DFT results

MS2 predicts that Ti2Ga (No. 194) has a conventional cell volume (Z = 2) of 95.09 Å³.
vdW-DF-cx predicts that PbGeO2 (No. 129) has a conventional cell volume of 137.7 Å³ and a number of atoms in the cell of 8.
DFT-r2SCAN predicts that ErCr2Si2 (I4/mmm) has a conventional cell volume (Z = 2) of 166.0 Å³.
DFT-r2SCAN predicts that RuIrGa2 (P4/mmm) has a conventional cell volume of 54.58 Å³ and a number of formula units Z of 1.
r2SCAN+U+rVV10 predicts that Rb3Mn2I2Br5 (No. 139) has a conventional cell volume of 812.2 Å³ and a number of atoms in the cell of 24.
EAM (force field) gives PtCoNi6 (No. 123) a conventional cell volume of 89.37 Å³ and a number of formula units Z of 1.
optB88-vdW gives Tl6SI4 (No. 128) a conventional cell volume of 832.7 Å³ and a number of atoms in the cell of 22.
revPBE gives L12 Pd3Fe (Pm-3m) a conventional cell volume of 60.25 Å³ and a number of formula units Z of 1.
DFT-r2SCAN predicts that TiW8 (No. 139) has a conventional cell volume of 286.5 Å³ and a number of atoms in the cell of 18.
optB88-vdW gives Nb2MoWSe8 (Pmm2) a conventional cell volume (12 atoms) of 264.2 Å³.
optB88-vdW predicts that ZrTiS2Se2 (P3m1) has a conventional cell volume of 135.7 Å³ and a number of atoms in the cell of 6.
DFT-r2SCAN predicts that Al4Sb3Se (Cmmm) has a conventional cell volume of 362.2 Å³ and a number of formula units Z of 2.
r2SCAN+U gives LiCoPO4 (lithium cobalt phosphate) (No. 15) a conventional cell volume (28 atoms) of 275.0 Å³.
DFT-HSE06 predicts that KAlBiH (No. 156) has a conventional cell volume (4 atoms) of 106.6 Å³ and a volume per atom of 26.65 Å³.
DFT-r2SCAN gives RuRh2Co (No. 123) (remark: doubtful) a conventional cell volume of 52.54 Å³ and a number of atoms in the cell of 4.
optB86b-vdW predicts that LiPd5As (No. 123) has a conventional cell volume of 107.8 Å³ and a number of formula units Z of 1.